DFT results

La2IrAgZn intermetallic (P21/m) was studied in r2SCAN meta-GGA, where its number of electrons in occupied 5d states per La atom equals 2.3, its EF-referenced center of mass of the occupied La 5d partial DOS equals -2.30 eV, its number of electrons in occupied 4f states per La atom equals 0.2, its EF-referenced center of mass of the occupied La 4f partial DOS equals -2.01 eV, its number of electrons in occupied 5d states per Ir atom equals 8.0 and its EF-referenced center of mass of the occupied Ir 5d partial DOS equals -2.72 eV.
Within r2SCAN meta-GGA, NiAuIn2 intermetallic (P-3m1) is found to have a number of electrons in occupied 5p states per In atom of 2.0 and an EF-referenced center of mass of the occupied In 5p partial DOS of -3.46 eV.
Sc2(SO4)3 (R-3c) was studied in r2SCAN meta-GGA, where its number of electrons in occupied 3d states per Sc atom equals 1.1, its occupied Sc 3d band centre relative to the VBM equals -4.03 eV, its number of electrons in occupied 3p states per S atom equals 1.2, its occupied S 3p band centre relative to the VBM equals -6.28 eV, its number of electrons in occupied 2p states per O atom equals 4.9 and its occupied O 2p band centre relative to the VBM equals -2.92 eV.
Within r2SCAN meta-GGA, Si64Se (P-43m) is found to have a number of electrons in occupied 3p states per Si atom of 2.8, an EF-referenced center of mass of the occupied Si 3p partial DOS of -4.08 eV, a number of electrons in occupied 4p states per Se atom of 4.1 and an EF-referenced center of mass of the occupied Se 4p partial DOS of -5.12 eV.
the strontium zirconium oxide Sr2Zr7O16 (R-3) was studied in r2SCAN meta-GGA, where its number of electrons in occupied 4d states per Zr atom equals 1.7, its occupied Zr 4d band centre relative to the VBM equals -3.04 eV, its number of electrons in occupied 2p states per O atom equals 5.0 and its occupied O 2p band centre relative to the VBM equals -1.99 eV.
Within r2SCAN+U, the gallium chromium oxide Ga2Cr4O9 (P-3c1) is found to have a number of electrons in occupied 4s states per Ga atom of 0.5, an occupied Ga 4s band centre relative to the VBM of -6.65 eV, a number of electrons in occupied 4p states per Ga atom of 0.7, an occupied Ga 4p band centre relative to the VBM of -4.96 eV, a number of electrons in occupied 3d states per Cr atom of 4.1 and an occupied Cr 3d band centre relative to the VBM of -2.37 eV.
W was studied in r2SCAN meta-GGA, where its number of electrons in occupied 5d states per W atom equals 4.9 and its EF-referenced center of mass of the occupied W 5d partial DOS equals -3.28 eV.
the tungsten aluminum germanide WAlGe (Fdd2) was studied in r2SCAN meta-GGA, where its number of electrons in occupied 5d states per W atom equals 5.3, its EF-referenced center of mass of the occupied W 5d partial DOS equals -2.74 eV, its number of electrons in occupied 3p states per Al atom equals 2.1, its EF-referenced center of mass of the occupied Al 3p partial DOS equals -4.80 eV, its number of electrons in occupied 4s states per Ge atom equals 1.2 and its EF-referenced center of mass of the occupied Ge 4s partial DOS equals -9.45 eV.
Within r2SCAN meta-GGA, FrCa2Ta3O10 (P4/mmm) is found to have a number of electrons in occupied 5d states per Ta atom of 2.4, an occupied Ta 5d band centre relative to the VBM of -3.73 eV, a number of electrons in occupied 2p states per O atom of 5.0 and an occupied O 2p band centre relative to the VBM of -2.32 eV.
Within r2SCAN+rVV10, the calcium telluride Ca4Te3 (R-3m) is found to have a number of electrons in occupied 5s states per Te atom of 1.8, an EF-referenced center of mass of the occupied Te 5s partial DOS of -12.00 eV, a number of electrons in occupied 5p states per Te atom of 5.4 and an EF-referenced center of mass of the occupied Te 5p partial DOS of -3.58 eV.
Within r2SCAN meta-GGA, LaCo2Ga2B (P4/mmm) is found to have a number of electrons in occupied 4s states per Ga atom of 1.1, an EF-referenced center of mass of the occupied Ga 4s partial DOS of -6.64 eV, a number of electrons in occupied 4p states per Ga atom of 2.1, an EF-referenced center of mass of the occupied Ga 4p partial DOS of -3.00 eV, a number of electrons in occupied 2p states per B atom of 2.5 and an EF-referenced center of mass of the occupied B 2p partial DOS of -3.56 eV.
Within r2SCAN meta-GGA, the nickel protactinium uranium sulfide NiPaU2S5 (Cmc21) is found to have a number of electrons in occupied 5f states per U atom of 3.1, an EF-referenced center of mass of the occupied U 5f partial DOS of -0.55 eV, a number of electrons in occupied 3p states per S atom of 4.4 and an EF-referenced center of mass of the occupied S 3p partial DOS of -4.36 eV.